First-principles data

CuNaKSi₄O₁₀ [P1̄] by r2SCAN => mean onsite force constant of the potassium atoms 41 N/m, mean onsite force constant of the sodium atoms 39 N/m, mean onsite force constant of the copper atoms 205 N/m, mean onsite force constant of the silicon atoms 770 N/m, mean onsite force constant of the oxygen atoms 357 N/m
yttrium scandium aluminum nitride YScAl₂N₄ [C2/m] by PBEsol (remark: doubtful) => conduction-band effective mass 0.33 m_e
Eu-Ni-Al compound Eu₂Ni₂Al₃ [C2/m] by r2SCAN => n(Eu 5d) per atom summed over filled states 1.8, europium 5d band centre (filled states only, Fermi level at zero) -2.30 eV, n(Eu 4f) per atom summed over filled states 6.8, europium 4f band centre (filled states only, Fermi level at zero) -0.41 eV, n(Ni 3d) per atom summed over filled states 8.9, nickel 3d band centre (filled states only, Fermi level at zero) -1.98 eV
Rh₂Si contact on ZnSe(110) by r²SCAN with HSE06 band edges (remark: this method failed a lab check: a barrier's change between two contacts on one III–V crystal; this method failed a lab check: a barrier's change between two nitrides or other such compounds on Si or Ge) => Schottky barrier Φ_n 0.808 eV, Schottky barrier Φ_p 1.48 eV
Fe-Co-Rh compound Fe₆CoRh₂ [I4/mmm], (112)-oriented surface by r2SCAN => surface energy γ 2.59 J/m²
C₁₀H₆Cl₂N₂O₂ [P2₁/c] by r²SCAN+rVV10 => average C Bader charge 0.45 e, average H Bader charge 0.13 e, average O Bader charge -1.14 e, average N Bader charge -1.25 e, average Cl Bader charge -0.27 e
C₁₃H₁₅ClN₄O₃ [P1] by r²SCAN+rVV10 => formation energy -0.21 eV/atom
V6Mo [R-3], -1.5% biaxial strain in the (0001) plane by r2SCAN => volume 13.5 Å³/atom
Hf2GaAl6 [C2/m] by r2SCAN => N(E_F) 0.28 per eV per atom
Mg-Au-Zn compound MgAu₃Zn₄ [Immm] by r2SCAN => (ρλ)_max (worst transport axis) 10.2 ×10⁻¹⁶ Ω m²
NbPSe [Immm] by PBEsol => calculated bandgap 0.00 eV
fluorite-type CoSi2 [Fm-3m], (331) surface, no spin by r2SCAN => surface energy γ 1.88 J/m²
YPd2Au8 [C2/m] by r2SCAN => intraband plasma frequency 4.39 eV, v_F,rms 5.97 ×10⁵ m/s, product of resistivity and mean free path 16.3 ×10⁻¹⁶ Ω m², smallest principal plasma frequency 4.09 eV, Drude plasma energy (maximum over directions) 4.59 eV, ρ × λ (best axis) 14.4 ×10⁻¹⁶ Ω m²
Tm6UO12 [R-3], at 600 K by r2SCAN => lattice contribution to the thermal conductivity parallel to a 2.4 W/(m K), κ_lat (b axis) 2.4 W/(m K), LTC along the c-axis 3.1 W/(m K)
sodium manganese oxide Na₅MnO₄ [Pmn2₁] by r²SCAN+U => EFG V_zz (Mn) 1.35 ×10²¹ V/m², EFG asymmetry (Mn) 0.04, magnitude of the Mn quadrupole coupling constant 10.8 MHz, highest NQR transition frequency for Mn 3.24 MHz
yttrium gallium tin oxide Y₃Ga₅SnO₁₄ [P321] by r2SCAN => shear modulus of elasticity 35.3 GPa, Young's modulus 98.0 GPa, Poisson's ratio 0.39, mass density 5.63 g/cc, inverse volume compressibility 145 GPa, universal elastic anisotropy (A_U) 1.5
barium copper scandium telluride BaCuScTe₃ [P2₁/m] by r²SCAN+rVV10 shifted to the HSE06 gap => calculated onset–gap separation (E_onset − E_gap) 0.71 eV, optical absorption edge at 10 μm⁻¹ (direct transitions only) 2.15 eV, linear absorption coefficient (direct transitions, 589 nm) 6.9 per μm, theoretical maximum power conversion efficiency of a 0.5 μm thick solar cell from direct absorption 15.7 %
praseodymium iron silicide PrFe₂Si₂ [I4/mmm] by r2SCAN => mean Bader basin volume V_Bader of Pr 19.0 Å^3, mean Bader basin volume V_Bader of Fe 13.7 Å^3, mean Bader basin volume V_Bader of Si 18.7 Å^3
BaRhF5 [P212121], at 600 K by r2SCAN => frequency at which the normalised accumulated lattice thermal conductivity for 100 nm crystallites reaches 50% 43 cm-1, frequency at which the normalised accumulated lattice thermal conductivity for 100 nm crystallites reaches 90% 125 cm-1
Na2CeMnSe4 [P2/m] by r2SCAN => E above hull 26 meV atom⁻¹, cohesion energy 3.90 eV/atom, mass density 4.70 g/cc
TiCsTeSe [Cc] by HSE06 => calculated bandgap 1.89 eV
HfFe4Pt [F-43m], spins parallel by HSE06 => highest spin moment of any atom 2.770 μB
C₆HI₂N₃O₆ [C2] by SevenNet-l3i5+D3(BJ) (machine-learned potential) => volume 14.9 Å³/atom
Cu₂BaSiS₄ [I222], p-type conduction by HSE06 with spin–orbit coupling => maximum power factor divided by relaxation time at 300 K 3.2 ×10¹⁰ W/(m K² s), maximum power factor divided by relaxation time at 600 K 8.5 ×10¹⁰ W/(m K² s), maximum power factor divided by relaxation time at 900 K 15 ×10¹⁰ W/(m K² s)
Pd-Zr-Pb compound Pd₂ZrPb₃ [Fmm2] by r2SCAN => volume 22.4 Å³/atom
cadmium tin oxide CdSnO₃ [R3̄c] by r2SCAN => cell parameter a 5.570 angstrom, cell length c 13.84 angstrom, mass density 7.479 g/cc, mean distance to the closest neighbouring atom 2.091 angstrom, shortest bond length from Sn to its first coordination sphere 2.066 angstrom, distance from Sn to its farthest first-shell neighbor 2.066 angstrom; vs measured: CdSnO3 (perovskite type, Pnma): density = 7.615 g/cm³ (X-ray cell volume)
lithium zinc chloride LiZnCl₃ [Cmc2₁] by HSE06+D3(BJ) => calculated bandgap 5.91 eV
C₈F₈ [I4₁/a] by r²SCAN+rVV10 => shortest C–F bond length 1.32 angstrom, first-neighbor distance r(C–C) 1.38 angstrom
zinc indium telluride Zn₃In₂Te₆ [R3], at a temperature of 300 K by r²SCAN+rVV10 => median free path ℓ of the phonons that carry heat 100 nm, median speed of heat-carrying phonons 1.6 km s⁻¹, median phonon lifetime (heat-carrying modes) 57 ps
gahnite (Al₂ZnO₄), fluorine at the oxygen position (F_{O}) by HSE06 (remark: further charges may be stable) => ε(+1/0) − E_v 5.92 eV, E_c − ε(+1/0) 0.07 eV
fcc Ag by r2SCAN => interband imaginary permittivity ε″ at 3 eV 0.00, interband imaginary permittivity ε″ at 5 eV 4.3
Hf-Rh-Al compound Hf₂RhAl₃ [R3̄m] by PBEsol => volume 16.4 Å³/atom